Simulation summary

PET-OMAD-S (machine-learned potential) predicts that Ti$_{2}$CuGa (P4/mmm) has a shear modulus (Hill average) of 43.12 GPa, a Young's modulus (Hill average) of 115.3 GPa, an elastic constant C11 of 141.2 GPa, an elastic constant C12 of 100.0 GPa, an elastic constant C13 of 106.0 GPa and an elastic constant C33 of 162.9 GPa.